Calculated properties

Co2PtS4 in Fd-3m, #227; DFT (r2SCAN); EFG asymmetry (S) 0.00; magnitude of the S quadrupole coupling constant 8.46 MHz; highest nuclear quadrupole resonance frequency of sulfur 4.23 MHz
NaSrSb in F-43m, #216; DFT-PBEsol; minimum optical phonon frequency ω_min at the Γ point (imaginary modes negative) 126.9 1/cm; ε∞ (isotropic average) 6.803; average κL at room temperature 2.778 W/m·K; Tr(κL)/3 at room temperature with zero isotopic mass variance 2.785 W/m·K; mean long-wavelength refractive index 2.608; birefringence Δn (ne − no) 0.000
ScTi3Pd12 in P4/mmm, #123; DFT (r2SCAN); unscreened Drude plasma energy 2.90 eV; minimum unscreened plasma energy over polarizations 2.64 eV; first (lowest) plasmon energy 9.19 eV; solar absorptance αs (opaque) 39 %; daylight transmission at 10 nm thickness 12 %; bandwidth of hyperbolic dispersion 0.00 eV
Ta5Pd2 in I4/mmm, #139, +3.6% uniaxial strain along [100], other dimensions held; DFT (r2SCAN); calculated band-gap energy 0.0 eV